Formula  Symmetry  Case  Method  Result
(10-1)-oriented CoInTiS3 surface  No. 11  top layer In, then S  r2SCAN  mean in-plane tensile surface stress -0.1 N/m
KRaYB6O12  No. 146  -  r2SCAN  energy above the ground-state hull 9 meV atom⁻¹; atomisation energy per atom 6.56 eV/atom; density 3.78 g/cm^3; ΔE_f with SOC -2.861 eV/atom